Simulation summary

[PBEsol+DMFT] ordered Ta0.5Nb0.5S2 [P2/m]: Sommerfeld constant = 3.615 mJ/(mol K²)
[PBEsol+DMFT] CoPt, (001) thin film, around 7 Å in thickness: Sommerfeld constant = 45.46 mJ/(mol K²)
[PBEsol+DMFT] Co [Fm-3m], -3% uniaxial strain along [001], other dimensions held: Sommerfeld constant = 10.55 mJ/(mol K²) [expt.: unstrained Co (P63/mmc): Sommerfeld coefficient = 4.73 mJ/(mol K²) (low-temperature specific heat)]
[PBEsol+DMFT] Zr3PtNiAgAl3 [P-6]: Sommerfeld constant = 12.231 mJ/(mol K²)
[PBEsol+DMFT] TiCo2As2 [P-3m1], +1.5% [1-100] uniaxial strain: Sommerfeld constant = 14.175 mJ/(mol K²)
[PBEsol+DMFT] Zr4NiGaN2 [P-6m2], +0.75% biaxial strain in the (0001) plane: Sommerfeld constant = 18.848 mJ/(mol K²)
[PBEsol+DMFT] W4Ru [I4/m]: Sommerfeld constant = 11.065 mJ/(mol K²)
[PBEsol+DMFT] RuNiPt4 [Amm2]: Sommerfeld constant = 31.554 mJ/(mol K²)
[PBEsol+DMFT] WMoGe2Si2 [Cm]: Sommerfeld constant = 1.428 mJ/(mol K²)
[PBEsol+DMFT] VNi3Se4 [P-42m], (001) in-plane biaxial strain of +1%: Sommerfeld constant = 43.144 mJ/(mol K²)
[PBEsol+DMFT] HfZrTiTe6 [P312]: Sommerfeld constant = 7.983 mJ/(mol K²)
[PBEsol+DMFT] Rh3Co [Pm-3m], -1.5% [110] uniaxial strain: Sommerfeld constant = 25.188 mJ/(mol K²)
[PBEsol+DMFT] Ag3CuBr8 [R-3m], P = 4 GPa: Sommerfeld constant = 11.86 mJ/(mol K²)
[PBEsol+DMFT] DyRu2BP [Cmcm], (001) in-plane biaxial strain of -1.5%: Sommerfeld constant = 5.200 mJ/(mol K²)
[PBEsol+DMFT] Rh8Co [I4/mmm] (remark: not the ground state): Sommerfeld constant = 41.031 mJ/(mol K²)
[PBEsol+DMFT] TiZrCN [P4mm]: Sommerfeld constant = 2.584 mJ/(mol K²)